Calculated properties

[r²SCAN] NbRhSb (F4̄3m): E_above_hull = 160 meV per atom, energy of cohesion = 5.25 eV atom⁻¹, electronic density of states at the Fermi level N(EF) = 0.63 per eV per atom, γ_band = 4.47 mJ/(mol K²), ρ_calc = 8.89 g cm⁻³, energy of formation including the spin-orbit interaction = -0.439 eV atom⁻¹
[PBEsol+DMFT] TiWO3 (C2/m), (001) surface, 13.3 Å film: Sommerfeld coefficient = 14.920 mJ/(mol K²)
[r²SCAN] Ba₅Pd₂Ag (I4/mcm): E_above_hull = 25 meV per atom, energy of cohesion = 3.04 eV atom⁻¹, electronic density of states at the Fermi level N(EF) = 0.66 per eV per atom, γ_band = 12.56 mJ/(mol K²), ρ_calc = 5.57 g cm⁻³
[PET-OMAD-S (machine-learned potential)] In₂SeS (R3m): frequency of the lowest Γ-point optical mode (negative values denote imaginary frequencies) = 53.46 1/cm, coefficient of linear expansion at 300 K averaged over the three principal axes = 15.39 ppm/°C, heat-capacity-weighted average of the mode Grüneisen parameters at 300 K = 1.213, heat capacity Cp at 300 K = 98.16 J/(mol K), S at 298.15 K = 172.60 J/(mol K)
[PBEsol+DMFT] IrNi6Cu5 (Immm): Sommerfeld coefficient = 71.34 mJ/(mol K²)
[r²SCAN] MgNiCuIn (F4̄3m): E_above_hull = 44 meV per atom, energy of cohesion = 3.30 eV atom⁻¹, electronic density of states at the Fermi level N(EF) = 0.36 per eV per atom, γ_band = 3.40 mJ/(mol K²), ρ_calc = 7.27 g cm⁻³
[PBEsol+DMFT] Nb2CrFe3 (P63/mmc), +2.4% uniaxial strain along [0001], other dimensions held: Sommerfeld coefficient = 40.524 mJ/(mol K²)
[r²SCAN] TiFeSb (F-43m): specific heat capacity at 300 K = 0.318 J/g·K, electronic heat capacity = 0.9 J/(mol K)
[r²SCAN+rVV10] NiAu₂(NH₃)₂(CN)₄ (C2/c): lattice vibrational entropy at 50 K = 55 J/(mol K), lattice vibrational entropy at 100 K = 131 J/(mol K), lattice vibrational entropy at 200 K = 264 J/(mol K), lattice vibrational entropy at 298 K = 369 J/(mol K), lattice vibrational entropy at 600 K = 591 J/(mol K), lattice vibrational entropy at 1000 K = 781 J/(mol K)
[r²SCAN] SrPd₂Sb (R3̄m): E_above_hull = 50 meV per atom, energy of cohesion = 3.94 eV atom⁻¹, electronic density of states at the Fermi level N(EF) = 0.44 per eV per atom, γ_band = 4.16 mJ/(mol K²), ρ_calc = 7.34 g cm⁻³, energy of formation including the spin-orbit interaction = -0.795 eV atom⁻¹
[r²SCAN] D019 MoCo₃ (P6₃/mmc): E_above_hull = 102 meV per atom, energy of cohesion = 4.85 eV atom⁻¹, electronic density of states at the Fermi level N(EF) = 0.69 per eV per atom, γ_band = 6.52 mJ/(mol K²), ρ_calc = 9.82 g cm⁻³
[r²SCAN] Pd₅Cu₂Au (Immm): E_above_hull = 62 meV per atom, energy of cohesion = 3.99 eV atom⁻¹, electronic density of states at the Fermi level N(EF) = 0.89 per eV per atom, γ_band = 16.80 mJ/(mol K²), ρ_calc = 12.19 g cm⁻³, energy of formation including the spin-orbit interaction = -0.030 eV atom⁻¹
[PBEsol+DMFT] Ta6Mo (I4/mmm), at 3 GPa: Sommerfeld coefficient = 20.986 mJ/(mol K²)
[r²SCAN] Y₃Mg₇Ru (P6₃/mmc): E_above_hull = 0.0 meV per atom, energy of cohesion = 2.95 eV atom⁻¹, electronic density of states at the Fermi level N(EF) = 0.55 per eV per atom, γ_band = 14.2 mJ/(mol K²), ρ_calc = 3.27 g cm⁻³
[r²SCAN+rVV10, harmonic, at constant volume] Cs₂Sb₃Te₆ (C2/m): r²SCAN-calculated harmonic lattice heat capacity Cv at 298 K = 271 J/(mol K)
[r²SCAN] TiAlSb (I4/mmm): E_above_hull = 98 meV per atom, energy of cohesion = 3.98 eV atom⁻¹, electronic density of states at the Fermi level N(EF) = 0.33 per eV per atom, γ_band = 2.34 mJ/(mol K²), ρ_calc = 5.59 g cm⁻³, energy of formation including the spin-orbit interaction = -0.376 eV atom⁻¹